buckhornite (AuBiPb₂S₃Te₂)
functional: r²SCAN+rVV10
vibrational entropy (50 K): 89.1 J/(mol K)
vibrational entropy (100 K): 188.1 J/(mol K)
vibrational entropy (200 K): 321.3 J/(mol K)
vibrational entropy (298 K): 406.8 J/(mol K)
vibrational entropy (600 K): 560.7 J/(mol K)
vibrational entropy (1000 K): 674.1 J/(mol K)

CaCuF4 in I4/mcm
functional: r²SCAN
vibrational entropy (50 K): 9.0 J/(mol K)
vibrational entropy (100 K): 36.0 J/(mol K)
vibrational entropy (200 K): 95.4 J/(mol K)
vibrational entropy (298 K): 142.8 J/(mol K)
vibrational entropy (600 K): 238.8 J/(mol K)
vibrational entropy (1000 K): 313.2 J/(mol K)